DFT (LDA) predicts that Zr3Hg (space group Pm-3n, #223) has a unit cell volume of 163.1 Å³ and a number of atoms in the cell of 8.
DFT-PBE gives LaRh3B (space group Pm-3m, #221) a unit cell volume of 78.35 Å³, a number of atoms in the cell of 5 and a volume per atom of 15.67 Å³.
PET-OMAD-S (machine-learned potential) predicts that InGaP2 (space group P3m1, #156) has a unit cell volume (12 atoms) of 272.9 Å³.
DFT (LDA) gives B4CO4 (space group I-4, #82) a unit cell volume of 117.5 Å³ and a number of atoms in the cell of 18.
rigid-ion Morse (force field) gives GeSnO4 (space group P63mc, #186) a unit cell volume of 296.1 Å³ and a number of atoms in the cell of 12.
DFT (r2SCAN) gives ZnGaPS (space group R3m) a unit cell volume (hexagonal axes) of 239.9 Å³ and a number of formula units Z of 3.
DFT (r2SCAN) predicts that LiCaAuC4 (space group C2, #5) has a unit cell volume of 239.0 Å³ and a number of atoms in the cell of 14.
rMS-RPBEl predicts that BaNi2P4 (space group Immm) has a unit cell volume of 247.2 Å³ and a number of formula units Z of 2.
hybrid DFT (HSE06) predicts that CsLiCdSe2 (space group P2/m, #10) has a unit cell volume of 292.6 Å³ and a number of formula units Z of 2.
DFT (r2SCAN) gives Ru2PtGa3 (space group Cmmm, #65) a unit cell volume of 165.5 Å³ and a number of atoms in the cell of 12.
r2SCAN+rVV10 predicts that ThI2F2 (space group I-42d, #122) has a unit cell volume of 522.2 Å³ and a number of atoms in the cell of 20.
optB86b-vdW gives cobalt gallate (space group Imma, #74) a unit cell volume (28 atoms) of 289.8 Å³.
DFT-PBEsol gives NaLiSe2 (space group P3m1, #156) a unit cell volume of 175.8 Å³ and a number of atoms in the cell of 8.
DFT (r2SCAN) gives LuAuAl (space group P-62m, #189) a unit cell volume of 178.6 Å³ and a number of formula units Z of 3.
DFT-PBE gives SiPd (space group I-4m2) a unit cell volume of 63.81 Å³ and a number of atoms in the cell of 4.
r2SCAN+rVV10 predicts that AgTaSb2Te6 (space group P1, #1) has a unit cell volume of 1193 Å³, a number of formula units Z of 4 and a volume per atom of 29.83 Å³.